DFT results

amorphous Zr0.6Ca0.4O1.6 on InGaP2; r2SCAN with hybrid band edges (remark: a learned potential made the glass; this method failed its lab check); conduction band offset (CBO, barrier for electrons) 1.69 eV; valence band offset (VBO, barrier for holes) 2.365 eV
Lu3Si5 on InGaAs2(001); r2SCAN with HSE06 band edges (remark: this method failed a lab check: a barrier's change between two contacts on one III–V crystal; this method failed a lab check: a barrier's change between two nitrides or other such compounds on Si or Ge); n-type Schottky barrier -0.17 eV; p-type Schottky barrier 0.69 eV
Fm-3m Au(111) on P-3m1 BaMg2Bi2(0001); r2SCAN+rVV10 with HSE06 band edges (remark: this method failed a lab check: a barrier's change between two metals on one substrate); n-type Schottky barrier 0.652 eV
Ti2Pd3/InGaAs2(110); r2SCAN with HSE06 band edges (remark: this method failed its lab check); n-type Schottky barrier -0.07 eV; p-type Schottky barrier 0.59 eV
Ti(0001)/monoclinic HfZrO4(001) [ferroelectric hafnia (100)] interface, fit 3; r2SCAN+rVV10 with HSE06 band edges (remark: this method failed a lab check: a barrier's change between two metals on one substrate); n-type Schottky barrier 1.13 eV; p-type Schottky barrier 4.59 eV
MoSi2(101)/LaAsTe(001) interface; r2SCAN+rVV10 with HSE06 band edges (remark: this method failed a lab check: a barrier's change between two metals on one substrate); n-type Schottky barrier 0.03 eV
Ta(110) on TiO2(101) (anatase structure); r2SCAN+rVV10 with HSE06 band edges; n-type Schottky barrier 0.00278 eV
monolayer MoS2 on W(100); r2SCAN+rVV10 with HSE06 band edges (remark: the sheet didn't stay whole; this method failed a lab check: a barrier's change between two contacts, against spectra); n-type Schottky barrier 0.781 eV; p-type Schottky barrier 1.296 eV